Simulation summary

[DFT (PBEsol)] LiTlTiF6 (lithium thallium titanium fluoride) (P312, no. 149): average volume per atom = 16 A^3/atom
[HSE06 hybrid DFT] ilmenite-type SnTiO3 (R-3) (remark: doubtful: it relaxed to a cell whose proportions differ from the given one's by over 8%): average volume per atom = 17 A^3/atom
[DFT (PBEsol)] AgCu4NiSn2 intermetallic (Pmm2, no. 25): average volume per atom = 14 A^3/atom
[DFT (PBEsol)] CdInPS (R3m, no. 160): average volume per atom = 25 A^3/atom